Simulation summary

Compound & Space group & Case & Functional & Result \\
\hline
W$_5$Ru$_3$ & Pm & - & PBEsol & lowest zone-center optical phonon frequency (negative if imaginary) 80.34 cm-1 \\
BaPbSc$_4$O$_8$ & F$\bar{4}$3m & - & PBEsol & calculated electronic band gap 2.28 eV \\
WMo2Pt & Amm2 & - & LDA & near-Fermi-level density of states (DOS, window half-width ≈ 0.2 eV) 0.831 states/eV per atom \\
Ba4BiSbO & I4mm & at 600 K & r²SCAN+rVV10 & intragrain lattice thermal conductivity along a for a grain size of 100 nm 0.68 W/mK; lattice thermal conductivity κ$_L$ of an individual 100 nm crystallite along the b axis 0.68 W/mK; lattice contribution to the thermal conductivity along c within one grain of size 100 nm 0.41 W/mK \\
Cs2KTlF4 & Cm & - & r²SCAN+D3(BJ)-ATM & mean clamped-ion dielectric constant 2.512; directionally averaged long-wavelength refractive index 1.585 \\
antifluorite potassium hexachloroplatinate & - & Cl self-interstitial & HSE06 & transition level ε(+/0) measured from the VBM 1.91 eV; transition level ε(+/0) measured down from the CBM 1.15 eV; transition level ε(0/-) measured from the VBM 1.93 eV; transition level ε(0/-) measured down from the CBM 1.13 eV \\
Sr2FeWO6 & P-1 & - & HSE06 & calculated electronic band gap 2.06 eV \\
Co$_3$Ir & P6$_3$/mmc & - & r2SCAN & Co magnetic moment 2.02 Bohr magnetons; Ir magnetic moment 0.82 Bohr magnetons \\
ZnTe & F-43m & Cl on Te's site next to Cl on Te's site & r2SCAN & pair binding energy ((Cl$_\text{Te}$–Cl$_\text{Te}$)$^{2+}$ from Cl$_\text{Te}^{+}$ + Cl$_\text{Te}^{+}$, positive means attraction) -0.21 eV \\
Rb$_3$Na$_3$CrBr$_8$ & C2/m & - & r²SCAN+U+rVV10 & ΔE$_{hull}$ 47 meV atom⁻¹; theoretical density 3.42 g cm⁻³ \\
La$_3$BSe$_6$ & Cmc2$_1$ & - & r²SCAN+rVV10 & electron band mass 1.10 m0 \\
KLi$_4$NBr$_2$ & R$\bar{3}$m & - & r2SCAN & hole effective mass (harmonic mean over directions) 1.122 m0 \\